Calculated properties

We ran PBEsol on MgRh5 (space group R32) (at p = 3 GPa) and found that its lowest optical phonon at the zone centre (negative if imaginary) is 119.2 cm⁻¹.

When Hf5NbMn6 (space group Immm) is calculated with r2SCAN, the sizes of spin moments (with spin-orbit coupling, Nb) is 1.00 μB and the net spin moment (with spin-orbit coupling) is 14.85 μB per formula unit.

We ran r2SCAN+rVV10 on amorphous Sn51Zn49 oxide (remark: a learned potential made the glass; this method failed its lab check; its conductivities tend to be low) and found that its Allen-Feldman thermal conductivity (100 K) is 0.457 W/(m K), its Allen-Feldman thermal conductivity (150 K) is 0.602 W/(m K), its Allen-Feldman thermal conductivity (200 K) is 0.700 W/(m K), its Allen-Feldman thermal conductivity (250 K) is 0.768 W/(m K), its Allen-Feldman thermal conductivity (400 K) is 0.872 W/(m K) and its Allen-Feldman thermal conductivity (500 K) is 0.904 W/(m K).

When Mn5In (space group Cmmm) (+1% uniaxial strain along [010]) is calculated with PBEsol, the volume is 12 Å³/atom.

When Ca2HgO3 (space group P-3m1) is calculated with PBEsol+D3(BJ), the lowest optical phonon at the zone centre (negative if imaginary) is 97.66 cm⁻¹.

When Ti2MnPtSb2 (space group R3m) is calculated with r2SCAN, the colour CIELAB (L*) is 74, the colour CIELAB (a*) is -2, the colour CIELAB (b*) is 0.00 and the colour CIELAB (C*) is 2.

When a Fe dopant on a Nb site in Ba4Nb2TeO12 (space group R3m) (crystallographic site 3a located at 0, 0, 0.29) is calculated with HSE06 (remark: further charges may be stable), the transition level above valence band (0/-1) is 0.70 eV, the transition level below conduction band (0/-1) is 3.73 eV, the transition level above valence band (-1/-2) is 0.74 eV, the transition level below conduction band (-1/-2) is 3.69 eV, the transition level above valence band (-2/-4) is 3.07 eV and the transition level below conduction band (-2/-4) is 1.36 eV.

When Al3NPAs (space group P3m1) is calculated with PET-OMAD-S (machine-learned potential), the elastic constant C44 is 38.45 GPa, the Poisson's ratio (Hill average) is 0.326, the Vickers hardness (empirical estimate) is 5.495 GPa, the longitudinal speed of sound in a polycrystal is 6.666 km/s, the transverse speed of sound in a polycrystal is 3.389 km/s and the elastic Debye temperature is 435.2 K.

We ran PBEsol on LaTa2Ge2 (space group I4/mmm) and found that its lowest optical phonon at the zone centre (negative if imaginary) is 119.8 cm⁻¹, its resistivity from phonons at 300 K (in the basal plane) is 12.14 μΩ cm, its resistivity from phonons at 300 K (along c) is 31.84 μΩ cm, its electron-phonon coupling constant λ is 0.192 and its electrons' mean free path at 300 K is 13.13 nm.

When the GaN/a-Al0.6Nd0.4O1.09N0.27 interface is calculated with r2SCAN with hybrid band edges (remark: a learned potential made the glass; this method failed a lab check: barrier for electrons; 4f levels left out), the electron barrier is 1.69 eV.

We ran r2SCAN + spin-orbit coupling on mobile electrons in Ba2ZnSi2O7 (space group C2/c) and found that its Seebeck coefficient at 600 K (doping 1e+18 per cm³) is -476 μV/K, its Seebeck coefficient at 600 K (doping 1e+19 per cm³) is -281 μV/K and its Seebeck coefficient at 600 K (doping 1e+20 per cm³) is -112 μV/K.

We ran r2SCAN+rVV10 on TlOsBr6 (space group C2/c) and found that its bulk over shear modulus is 2.63, its longitudinal sound speed is 1.90 km/s, its transverse sound speed is 0.95 km/s, its mean sound speed is 1.07 km/s, its Debye temperature is 102 K and its minimum lattice thermal conductivity is 0.22 W/(m K).